Simulation summary

According to DFT-r2SCAN, the (010) facet of Ca₇Pb₃O₂ (space group Cmmm, #65) (remark: on (010), next to Ca and Pb) has a dissociative adsorption barrier of gas-phase N₂ (r2SCAN) of 1.23 eV and a DFT-r2SCAN energy of side-by-side N₂ dissociation products of -0.29 eV.
At the DFT-r2SCAN level, the (100) facet of La₄GaTe₃ (space group Pm3̄m, #221) (remark: on the La2GaTe side of (100), next to Ga and La) shows a dissociative adsorption barrier of gas-phase N₂ (r2SCAN) of 0.15 eV and a DFT-r2SCAN energy of side-by-side N₂ dissociation products of -1.66 eV.